First-principles data

Crystal & Symmetry & Theory & Remark & Result \\
\hline
Cr3O8 & C2/m & r2SCAN+U+rVV10 & - & unit cell volume 273.0 Å³; number of formula units Z 2 \\
Pt3Cd & R-3m & HSE06 & - & unit cell volume (hexagonal axes) 191.6 Å³; number of formula units Z 3 \\
sulvanite-type Cu3TaS4 & P-43m & PET-OMat-S+D3(BJ) (machine-learned potential) & - & unit cell volume 157.5 Å³; number of formula units Z 1; volume per atom 19.69 Å³ \\
Pd3Tl2SeS & R3m & r2SCAN & - & unit cell volume (hexagonal axes) 434.5 Å³; number of atoms in the cell 21 \\
Fr3At2IBr3Cl3 & Cm & r2SCAN & - & unit cell volume (Z = 2) 978.2 Å³; volume per atom 40.76 Å³ \\
Sr2BiNbO6 & C2/m & OFR2 & - & unit cell volume (Z = 2) 292.7 Å³ \\
Ba5Bi2O9Cl2 & P6_3/mmc & r2SCAN & - & unit cell volume (36 atoms) 809.6 Å³ \\
SrAuGe3 & I4mm & HISS & - & unit cell volume (Z = 2) 214.1 Å³; volume per atom 21.41 Å³ \\
Sm3Ir3O11 & Pn-3 & r2SCAN & - & unit cell volume 816.7 Å³; number of formula units Z 4 \\
ordered NbSe0.75S0.25 & P-6m2 & PBEsol & - & unit cell volume 135.1 Å³; number of atoms in the cell 8 \\
ZnSbS & Pnma & PET-OMat-S (machine-learned potential) & - & unit cell volume (12 atoms) 314.3 Å³ \\
ordered Ta1.5Nb0.5Mo & P4/mmm & HISS+SOC & - & unit cell volume 102.1 Å³; number of atoms in the cell 6 \\
A15 Ti3Sb & - & PET-OMat-S (machine-learned potential) & - & unit cell volume 142.0 Å³; number of atoms in the cell 8; volume per atom 17.75 Å³ \\
V2O3F & C2 & r2SCAN+U & - & unit cell volume (Z = 8) 502.1 Å³ \\
Co3CuSe4S4 & C2/m & PBEsol & - & unit cell volume (24 atoms) 387.4 Å³ \\
BaSr2NiO4 & C2/c & SOGGA & - & unit cell volume (Z = 4) 510.2 Å³; volume per atom 15.94 Å³ \\
rock-salt CaTe & Fm-3m & PET-OMat-S (machine-learned potential) & - & unit cell volume 262.1 Å³; number of formula units Z 4 \\
ZrTe5 & Cmcm & optB86b-vdW & - & unit cell volume (Z = 4) 802.8 Å³ \\
In2NP & Cm & PBEsol+D3 & - & unit cell volume (16 atoms) 321.3 Å³; volume per atom 20.08 Å³ \\
ordered FrBr0.75I0.25 & Cmmm & PET-MAD-S 1.6 (machine-learned potential) & doubtful: it relaxed to a cell whose proportions differ from the given one's by over 8% & unit cell volume 852.2 Å³; number of atoms in the cell 16 \\
rhombohedral CsGeCl3 & - & r2SCAN+rVV10 & - & unit cell volume (hexagonal axes, Z = 3) 461.4 Å³ \\
Ag2In2SeTe3 & C2 & AM05 & - & unit cell volume 520.4 Å³; number of formula units Z 2 \\
La2Co2In & Cmmm & r2SCAN & - & unit cell volume 240.4 Å³; number of formula units Z 2; volume per atom 24.04 Å³ \\
Ag2PtSn & F-43m & MACE-MPA-0 (machine-learned potential) & - & unit cell volume (Z = 4) 292.5 Å³ \\
SrZrAu2 & P4/mmm & HSE06 & - & unit cell volume 94.69 Å³; number of formula units Z 1 \\
CoAg3 & Pm-3m & AM05 & - & unit cell volume 60.85 Å³; number of formula units Z 1; volume per atom 15.21 Å³ \\
Sr2HfSnO6 & C2/m & optB88-vdW & - & unit cell volume (Z = 2) 276.8 Å³; volume per atom 13.84 Å³ \\
Y2Rh2In & Immm & r2SCAN+D3(BJ) & - & unit cell volume (Z = 2) 209.3 Å³ \\
Zn3Ge7P6 & P-42m & r2SCAN & - & unit cell volume (Z = 2) 660.2 Å³ \\
InGa2Al3As2P4 & P1 & GFN1-xTB (tight binding) & - & unit cell volume 269.8 Å³; number of atoms in the cell 12 \\
tetragonal SrZrO3 & I4/mcm & r2SCAN & - & unit cell volume (Z = 4) 278.4 Å³ \\
Ba2OsO6 & P-3m1 & PBE & - & unit cell volume 132.2 Å³; number of formula units Z 1; volume per atom 14.69 Å³ \\